| Crystal | Space group | Method | Result |
|---|---|---|---|
| NaPt₂Se₃ | P6₃mc, #186 | Boltzmann equation in r²SCAN+rVV10 | r2SCAN BTE coherent share of κ_lat at 300 K 4.40 %; max/min LTC anisotropy at 300 K (DFT-r2SCAN + BTE) 6.48; lowest directional κ_L at 300 K (r2SCAN, phonon BTE) 0.68 W m-1 K-1; mean phonon Γ/ω at 300 K (r2SCAN BTE) 1.89 %; mean κ_lat at T = 300 K obtained by solving the phonon Boltzmann equation with r2SCAN force constants 3.18 W m-1 K-1 |
| PdTe (palladium monotelluride) | P4₂/mmc, #131 | Boltzmann equation in r²SCAN | r2SCAN BTE coherent share of κ_lat at 300 K 0.86 %; mean phonon Γ/ω at 300 K (r2SCAN BTE) 1.09 % |
| La4MgSi3O13 | P63 | Boltzmann equation in r²SCAN | r2SCAN BTE coherent share of κ_lat at 300 K 33.45 %; max/min LTC anisotropy at 300 K (DFT-r2SCAN + BTE) 1.08; lowest directional κ_L at 300 K (r2SCAN, phonon BTE) 1.65 W m-1 K-1; mean phonon Γ/ω at 300 K (r2SCAN BTE) 3.56 %; lattice thermal conductivity (κ_xx + κ_yy + κ_zz)/3 at 300 K in r2SCAN 1.69 W m-1 K-1 |
| monoclinic strontium orthosilicate | - | Boltzmann equation in r²SCAN | r2SCAN BTE coherent share of κ_lat at 300 K 23.65 %; κ_L,max/κ_L,min (r2SCAN, 300 K) 1.57; minimum over directions of the r2SCAN lattice thermal conductivity (LTC) at 300 K 1.49 W m-1 K-1; mean phonon Γ/ω (r2SCAN, 300 K) 3.2 %; mean κ_lat at T = 300 K obtained by solving the phonon Boltzmann equation with r2SCAN force constants 1.82 W m-1 K-1 |
| Cu₃TaTe₂S₂ | Cmm2, #35 | Boltzmann equation in r²SCAN+rVV10 | r2SCAN BTE coherent share of κ_lat at 300 K 0.80 %; max/min LTC anisotropy at 300 K (DFT-r2SCAN + BTE) 1.18; lowest directional κ_L at 300 K (r2SCAN, phonon BTE) 4.93 W m-1 K-1; mode-averaged phonon linewidth normalized by frequency at 300 K in r2SCAN with van der Waals corrections 1.7 %; r²SCAN+rVV10 κ_l,avg at T = 300 K 5.43 W m-1 K-1 |